Calculated properties

| crystal | theory | remark | result |
|---|---|---|---|
| I4/mmm In(101)/Fm-3m Fe<sub>3</sub>Si(111), fit 3 | r2SCAN+rVV10 | - | work of separation 2.56 J/m²; shortest distance across 2.63 Å; contact potential 0.120 eV |
| P6<sub>3</sub>mc CdS(11-20)/C2/m MgV<sub>2</sub>O<sub>6</sub>(001) | r2SCAN+rVV10 | - | work of separation 0.40 J/m²; shortest distance across 2.27 Å; interface dipole -0.12 eV |
| P6<sub>3</sub>/m Ba<sub>4</sub>Ta<sub>2</sub>O<sub>9</sub>(0001)/Pn-3m Cu<sub>2</sub>O(111) | r2SCAN+rVV10 | - | work of separation 1.47 J/m²; shortest distance across 1.89 Å; interface dipole -3.23 eV |
| P-3m1 Co<sub>2</sub>AlSi<sub>2</sub>(11-20)/Fddd InOF(011) | r2SCAN+rVV10 | this method failed a lab check: work of separation | work of separation 1.58 J/m² |
| Pnma Sb<sub>2</sub>S<sub>3</sub>(100)/P4<sub>2</sub>/mbc PdSe(001) | r2SCAN+rVV10 | - | work of separation 0.529 J/m²; shortest distance across 2.37 Å; interface dipole -0.709 eV |
| P-3m1 Ti<sub>2</sub>O(0001)/F-43m InAs(111)A | r2SCAN+rVV10 | this method failed a lab check: work of separation | work of separation 2.93 J/m² |
| Pnma SrCO3(001) on Pbcn MgNb2O6(100) | r2SCAN+rVV10 | - | work of separation 2.19 J/m²; shortest distance across 2.13 Å; interface dipole -1.24 eV |
| Pcca BiGaO<sub>3</sub>(001)/Fm-3m MgS(100) | r2SCAN+rVV10 | - | work of separation 0.992 J/m²; shortest distance across 1.98 Å; interface dipole 0.0405 eV |
| Pm-3m ThTe(100)/Cmcm HfTe<sub>5</sub>(010) | r2SCAN+rVV10 | - | work of separation 2.70 J/m²; shortest distance across 3.10 Å; contact potential -0.56 eV |
| Fm-3m Co2MnGa(111) on Cmcm HfTe5(010) | r2SCAN+rVV10 | - | work of separation 2.20 J/m²; shortest distance across 2.48 Å; contact potential -0.62 eV |
| Pm-3m BaMoO<sub>3</sub>(110)/Fm-3m ThO<sub>2</sub>(110) | r2SCAN+rVV10 | this method failed a lab check: work of separation | work of separation 1.44 J/m² |
| Pm-3m CsAu(110) on R-3c Ba3W2O9(01-12) | r2SCAN+rVV10 | - | work of separation 0.521 J/m²; shortest distance across 2.83 Å; interface dipole -0.498 eV |
| F-43m ZnS(110) on P21/c NdSe2(100) | r2SCAN+rVV10 | - | work of separation 0.315 J/m²; shortest distance across 2.67 Å; interface dipole 0.483 eV |
| interface between Pd(001) and Sr-terminated SrVO<sub>3</sub>(001) | r2SCAN+rVV10 | - | work of separation 1.45 J/m²; work of adhesion (at most twice the metal's surface energy) 1.45 J/m²; contact angle 108 degrees; spacing 2.82 Å |
| Fm-3m NbN(100)/P6<sub>3</sub>/mmc Er(10-11), fit 4 | r2SCAN+rVV10 | - | work of separation 2.98 J/m²; shortest distance across 2.19 Å; contact potential -0.0749 eV |
| I4/mmm WSi<sub>2</sub>(101)/P3<sub>1</sub>21 Se(10-10) | r2SCAN+rVV10 | this method failed a lab check: work of separation | work of separation 1.71 J/m² |
| I4<sub>1</sub>/a SrZnF<sub>4</sub>(001)/P-4m2 AlInP<sub>2</sub>(001) [zincblende (100)] | r2SCAN+rVV10 | - | work of separation 0.91 J/m²; shortest distance across 2.26 Å; interface dipole -1.36 eV |
| Pm-3m PbTiO<sub>3</sub>(100)/R-3m YOF(0001) | r2SCAN+rVV10 | - | work of separation 0.580 J/m²; shortest distance across 2.09 Å; interface dipole 0.173 eV |
| R-3m KBiS<sub>2</sub>(10-11)/P-3m1 HfS<sub>2</sub>(0001) | r2SCAN+rVV10 | - | work of separation 0.19 J/m²; shortest distance across 3.12 Å; interface dipole -0.60 eV |
| I4/mcm CoSn<sub>2</sub>(101)/P2<sub>1</sub>/c As<sub>2</sub>Se<sub>3</sub>(010) | r2SCAN+rVV10 | this method failed a lab check: work of separation | work of separation 0.49 J/m² |
| interface between Au(001) and C54-structured TiSi<sub>2</sub>(001) | r2SCAN+rVV10 | - | work of separation 2.76 J/m²; work of adhesion (at most twice the metal's surface energy) 2.76 J/m²; contact angle 11 degrees; spacing 2.19 Å |
| Fm-3m KF(100)/R-3m LiRhO<sub>2</sub>(10-14), fit 2 | r2SCAN+rVV10 | - | work of separation 0.602 J/m²; shortest distance across 2.17 Å; interface dipole -1.47 eV |
| F-43m GaP(110) on I4mm BaSrTi2O6(100) [perovskite (110)] | r2SCAN+rVV10 | - | work of separation 0.67 J/m²; shortest distance across 1.62 Å; interface dipole 0.17 eV |
| P42/mnm MgSb2O6(100) on P4/nmm ThOS(001) | r2SCAN+rVV10 | - | work of separation 0.77 J/m²; shortest distance across 2.17 Å; interface dipole 0.81 eV |
| Fm-3m Ir(110)/Fddd Ag<sub>2</sub>SO<sub>4</sub>(111) | r2SCAN+rVV10 | this method failed a lab check: work of separation | work of separation 1.90 J/m² |
| I-43d Cu15Si4(100) on P42/mnm MoO2(001) | r2SCAN+rVV10 | - | work of separation 1.98 J/m²; shortest distance across 1.67 Å; contact potential 0.375 eV |
| Fm-3m SrCl2(111) on Fm-3m Li2O(111) | r2SCAN+rVV10 | - | work of separation 0.213 J/m²; shortest distance across 2.62 Å; interface dipole 0.365 eV |
| Im-3m Ta(100)/I4/mmm CaO<sub>2</sub>(001) | r2SCAN+rVV10 | this method failed a lab check: work of separation | work of separation 12.1 J/m² |
| P4/nmm PrOCl(001)/I-42d CuInSe<sub>2</sub>(110) | r2SCAN+rVV10 | - | work of separation 0.317 J/m²; shortest distance across 2.81 Å; interface dipole -0.155 eV |
| interface between Ca(001) and AlN(10−10) | r2SCAN+rVV10 | this method failed its lab check | work of separation 1.70 J/m²; work of adhesion (at most twice the metal's surface energy) 1.10 J/m²; contact angle 0 degrees |
| P4/nmm BiOI(001)/P4/nmm LaOF(001), fit 3 | r2SCAN+rVV10 | - | work of separation 0.266 J/m²; shortest distance across 3.02 Å; interface dipole -0.932 eV |
| Fm-3m Ar(110) on P-31m BaSb2O6(10-11) | r2SCAN+rVV10 | - | work of separation 0.0942 J/m²; shortest distance across 3.38 Å; interface dipole -0.205 eV |